Calculated properties

1. La3AuZn (No. 63): DFT-r2SCAN mean Bader basin volume (La) 28.2 Å³, mean Bader basin volume (Au) 33.6 Å³, mean Bader basin volume (Zn) 27.6 Å³
2. Y2NbCo2 (No. 71): DFT-r2SCAN mean Bader basin volume (Y) 16.4 Å³, mean Bader basin volume (Nb) 23.0 Å³, mean Bader basin volume (Co) 20.7 Å³
3. Gd4Co3Ga16 (No. 123): DFT-r2SCAN mean Bader basin volume (Gd) 17.0 Å³, mean Bader basin volume (Co) 14.4 Å³, mean Bader basin volume (Ga) 17.9 Å³
4. BaZnBe2O4 (No. 190): DFT-r2SCAN mean Bader basin volume (Ba) 23.4 Å³, mean Bader basin volume (Zn) 14.1 Å³, mean Bader basin volume (Be) 1.4 Å³, mean Bader basin volume (O) 14.0 Å³